First-principles data

KSc29Zr6As28Te14 in P-3 was studied in DFT (r2SCAN), where its cell volume V (Z = 1) equals 1993 Å³.
Within DFT (r2SCAN), CuScSnTeSe₂ in Cmcm is found to have a cell volume of 577.4 Å³, a number of formula units Z of 4 and a volume per atom of 24.06 Å³.
CaAc₂H₈ in Immm was studied in DFT (r2SCAN), where its cell volume equals 282.9 Å³ and its number of formula units Z equals 2.
Within SevenNet-l3i5 (machine-learned potential), CaMgRh₂N₂ in Fmmm is found to have a cell volume V (Z = 8) of 698.0 Å³.
zinc monoselenide (ZnSe) in P4₂/mnm was studied in DFT (r2SCAN), where its unit cell volume equals 191.2 Å³ and its number of formula units Z equals 4.
Within PET-MAD-S 1.6 (machine-learned potential), Hg₃Zn₂Te₅ in R3m is found to have a unit-cell volume (hexagonal axes) of 979.6 Å³ and a number of formula units Z of 3.
Within DFT (PBEsol), HfSnPt₂S₈ in C2/c is found to have a volume of the conventional unit cell of 1008 Å³ and a number of formula units Z of 4.
TiMoCu₂ in Imm2 was studied in BEEF-vdW, where its unit cell volume equals 114.1 Å³, its number of atoms in the cell equals 8 and its volume per atom equals 14.27 Å³.
RbLaO₂ in R3m was studied in DFT-LDA, where its cell volume V (hexagonal axes, Z = 3) equals 224.8 Å³ and its volume per atom equals 18.73 Å³.
Within DFT (r2SCAN), Fe₃Ni₁₃ in P6̄m2 is found to have a unit-cell volume (16 atoms) of 172.2 Å³ and a volume per atom of 10.76 Å³.
Fe₇Ni₂ in P3̄m1 was studied in DFT (r2SCAN), where its cell volume equals 104.5 Å³ and its number of formula units Z equals 1.
BaAg₂ZrS₄ in I222 was studied in DFT (r2SCAN), where its volume of the unit cell (Z = 2) equals 405.8 Å³.